r2SCAN run on Rb3Dy2TmO6 (C2/m) finished: cell volume V (24 atoms) = 403.4 Å³
PET-OMat-S (machine-learned potential) run on C4DyLaRu6 (#191) finished: cell volume V = 154.3 Å³, number of formula units Z = 1, volume per atom = 12.86 Å³
r²SCAN+rVV10 run on AgAu2K2 (#71) finished: cell volume V (10 atoms) = 267.0 Å³
rSCAN run on RuZn2 (#123) finished: cell volume V (Z = 1) = 50.90 Å³